DFT results

1. Hg2GeSiAs4 (I-4), interstitial H: r2SCAN+rVV10, against HSE06's band edges formation energy of interstitial H⁺ with the Fermi level at the valence band maximum 1.07 eV